PaPt₂Sn₂ [P2₁/m] was studied in r2SCAN, where its unit cell volume equals 220.1 Å³ and its number of atoms in the cell equals 10.
ordered Ge₀.₈Sn₀.₂ [C2/m] was studied in PBEsol, where its volume of the unit cell equals 500.0 Å³ and its number of atoms in the cell equals 20.
CsVTe2 [P4222] was studied in r²SCAN+rVV10, where its cell volume equals 612.5 Å³, its number of atoms in the cell equals 16 and its volume per atom equals 38.28 Å³.
CaCu2Al [R-3m] was studied in r2SCAN, where its unit cell volume (hexagonal axes) equals 231.2 Å³ and its number of atoms in the cell equals 12.
Cd₂ZnS₃ [I4̄m2] was studied in Stillinger-Weber (force field), where its conventional cell volume equals 276.0 Å³ and its number of formula units Z equals 2.
Within r2SCAN, Ta₂Nb₅Pd [I4/mmm] is found to have a volume of the conventional unit cell (16 atoms) of 279.9 Å³.
Ti₂Nb₅Ru [Pbam] was studied in r2SCAN, where its cell volume V (Z = 2) equals 272.5 Å³.
Within r2SCAN, TiMo₂Si₂C₅ [P3m1] is found to have a unit-cell volume (Z = 1) of 118.1 Å³.
Cr₂Co₂Ni₃Pt [Fmmm] was studied in PBEsol (remark: doubtful), where its cell volume equals 361.8 Å³, its number of atoms in the cell equals 32 and its volume per atom equals 11.31 Å³.
Within r2SCAN, SmNbO4 [C2/c] is found to have a unit-cell volume (24 atoms) of 310.6 Å³.
C14H11ClN2O [P-1] was studied in r²SCAN+rVV10, where its unit-cell volume (58 atoms) equals 569.0 Å³.
Within r²SCAN+rVV10, C₄H₈Cl₂CoO₂ [C2/c] is found to have a unit cell volume (68 atoms) of 695.0 Å³.
Zn₅CdSnO₈ [Immm] was studied in PBEsol+D3(BJ), where its cell volume V equals 328.4 Å³, its number of formula units Z equals 2 and its volume per atom equals 10.95 Å³.
WIr [P4/mmm] was studied in PBE, where its unit cell volume (2 atoms) equals 30.34 Å³ and its volume per atom equals 15.17 Å³.
Within MACE-MPA-0 (machine-learned potential), clinopyroxene MgGeO3 [C2/c] is found to have a volume of the unit cell (Z = 8) of 453.7 Å³ and a volume per atom of 11.34 Å³.
LiAlVF₆ [P312] was studied in r²SCAN+U, where its unit cell volume (9 atoms) equals 90.81 Å³.